DFT results

monoclinic Ba$_{6}$SbP$_{3}$ (P2$_{1}$/m) was studied in r²SCAN+rVV10, where its isochoric specific heat capacity (298 K) equals 0.233 J g⁻¹ K⁻¹.
Within DFT-r2SCAN, monoclinic Sn$_{2}$P$_{2}$S$_{6}$ (P2$_{1}$/c) is found to have an isochoric specific heat capacity (298 K) of 0.441 J g⁻¹ K⁻¹.
MgMnSiO5 (P-1) was studied in r²SCAN+U, where its isochoric specific heat capacity (298 K) equals 0.708 J g⁻¹ K⁻¹.
trigonal ScGaTeO$_{6}$ (P$\bar{3}$1c) was studied in DFT-r2SCAN, where its isochoric specific heat capacity (298 K) equals 0.480 J g⁻¹ K⁻¹.
Cr2ZrO8 (Pmn21) was studied in DFT-r2SCAN, where its isochoric specific heat capacity (298 K) equals 0.611 J g⁻¹ K⁻¹.
K2TeS3 (P21/c) was studied in r²SCAN+rVV10, where its isochoric specific heat capacity (298 K) equals 0.465 J g⁻¹ K⁻¹.
orthorhombic CaSn$_{2}$O$_{3}$ (Pnma) was studied in r²SCAN+rVV10, where its isochoric specific heat capacity (298 K) equals 0.387 J g⁻¹ K⁻¹.
KIn3Cr2O8(OH)6 (R-3m) was studied in DFT-r2SCAN, where its isochoric specific heat capacity (298 K) equals 0.586 J g⁻¹ K⁻¹.
monoclinic Ca$_{2}$Ta$_{2}$O$_{7}$ (C2/m) was studied in DFT-r2SCAN, where its isochoric specific heat capacity (298 K) equals 0.379 J g⁻¹ K⁻¹.
Within r²SCAN+rVV10, Ag2InAlSe4 (I-4) is found to have an isochoric specific heat capacity (298 K) of 0.280 J g⁻¹ K⁻¹.
Within r²SCAN+rVV10, orthorhombic BaLaAgS$_{3}$ (Pnma) is found to have an isochoric specific heat capacity (298 K) of 0.295 J g⁻¹ K⁻¹.
Mg4MnTe4Se (I-4) was studied in r²SCAN+rVV10, where its isochoric specific heat capacity (298 K) equals 0.316 J g⁻¹ K⁻¹.
tetragonal Ag$_{2}$ScAlTe$_{4}$ (I$\bar{4}$) was studied in r²SCAN+rVV10, where its isochoric specific heat capacity (298 K) equals 0.238 J g⁻¹ K⁻¹.
Within r²SCAN+rVV10, cubic La$_{3}$Cu$_{3}$Bi$_{4}$ (I$\bar{4}$3d) is found to have an isochoric specific heat capacity (298 K) of 0.169 J g⁻¹ K⁻¹.
Within r²SCAN+rVV10, tetragonal Tl$_{6}$SBr$_{4}$ (P4/mnc) is found to have an isochoric specific heat capacity (298 K) of 0.172 J g⁻¹ K⁻¹.
Within DFT-r2SCAN, liberite (Li$_{2}$BeSiO$_{4}$) is found to have an isochoric specific heat capacity (298 K) of 1.06 J g⁻¹ K⁻¹.